Task: estimate the r2SCAN+rVV10 with HSE06 band edges result for NdB<sub>6</sub>(111) (Pm-3m) on top of Cu<sub>2</sub>ZnGeSe<sub>4</sub>(103) (I-42m) (remark: this method failed a lab check: a barrier's change between two metals on one substrate; 4f levels left out).
Answer: n-type SBH 0.10 eV and p-type SBH 0.70 eV